DFT results

r²SCAN gives Cd substituting for Ag in BaPdAg (P-6m2) (1 in 12) a DOS within ~0.4 eV of E<sub>F</sub> of 0.352 states/eV per atom.
r²SCAN predicts that K3Ca2H7 (I4/mmm) has an ab-plane effective electron mass of 0.57 mₑ.
r²SCAN gives BaCu<sub>2</sub>Al<sub>3</sub> (Cmcm) a G of 54.1 GPa, an elastic modulus (E) of 131 GPa, a Poisson ratio (ν) of 0.21, a crystallographic density D<sub>x</sub> of 5.02 g/cm³, a B of 74.6 GPa and an elastic anisotropy index Aᵁ of 0.16.
r²SCAN predicts that K<sub>3</sub>Na(BO<sub>3</sub>)<sub>2</sub> (P-3m1) has a closest B–O contact distance of 1.36 Å, a closest Na–O contact distance of 2.43 Å and a closest K–O contact distance of 2.69 Å.
r²SCAN gives Ca<sub>5</sub>Ir<sub>3</sub>O<sub>12</sub> (P-62m) a formation enthalpy of -2.16 eV per atom.
r²SCAN predicts that Y<sub>2</sub>Ir<sub>3</sub>AuGe<sub>4</sub> (P-4m2) has a Re(ε) at 633 nm of -4.6 and an optical dielectric constant (imaginary part, 633 nm) of 10.
r²SCAN+rVV10 gives C13H13AgN4O4S (P-1) a 2p orbital population per N atom (occupied states) of 3.1, a nitrogen 2p band centre (filled states only, valence band top at zero) of -6.05 eV, a 1s orbital population per H atom (occupied states) of 0.6, a hydrogen 1s band centre (filled states only, valence band top at zero) of -6.30 eV, a 3p orbital population per S atom (occupied states) of 3.8 and a sulfur 3p band centre (filled states only, valence band top at zero) of -3.67 eV.
r²SCAN gives the (01-12) surface of Mg2PtZn3 (R-3m) (ending in half a plane of Zn over Mg) a mean of the two principal surface stresses (tension positive) of 1.2 N/m.
r²SCAN+rVV10 gives CsYbCoS<sub>3</sub> (Cmcm) a formation enthalpy of -1.49 eV per atom.
r²SCAN+rVV10 gives RbPbIn<sub>2</sub>Br<sub>5</sub> (Cmc2<sub>1</sub>) a principal EFG component V<sub>zz</sub> at the Rb site of 5.95 ×10²¹ V/m², a quadrupole asymmetry parameter for rubidium of 0.82, a magnitude of e²qQ/h at the Rb site of 19.2 MHz, a highest Rb NQR frequency of 10.6 MHz, a principal EFG component V<sub>zz</sub> at the Pb site of 2.53 ×10²¹ V/m² and a quadrupole asymmetry parameter for lead of 0.39.
r²SCAN+SOC predicts that Hf3Fe2Ir (P4/mmm) has an anisotropy constant K of -1.27 MJ/m³, an anisotropy energy E<sub>ani</sub> of -0.39 meV per magnetic atom and a spin magnetization of 0.13 T.
HISS predicts that K2MnH5 (P4/mmm) (remark: not the ground state) has a net spin moment of 0.00 μB/atom.
r²SCAN+U+rVV10 and HSE06 predicts that Ba<sub>2</sub>VSe<sub>4</sub> (P2<sub>1</sub>/m) has a high-frequency dielectric constant of 6.03, a vibrational part of the static dielectric constant of 6.25, an index of refraction of 2.45, a birefringence of 0.275, a R (below E<sub>g</sub>) of 0.177 and an electronic polarizability of 31.6 Å³ per formula unit.
B1WC gives the neutral point defect v<sub>I</sub> in ZrVI<sub>6</sub> (P-31m) (supercell of 24 atoms) (remark: not the ground state; doubtful) a calculated largest gap near E<sub>F</sub> of 0.842 eV.
r²SCAN predicts that La<sub>3</sub>NiIn (C2/m) has a resistivity–mean free path product along the worst axis of 34.2 ×10⁻¹⁶ Ω m².
HSE gives CeYS<sub>3</sub> (Pnma) a calculated direct band gap of 1.57 eV.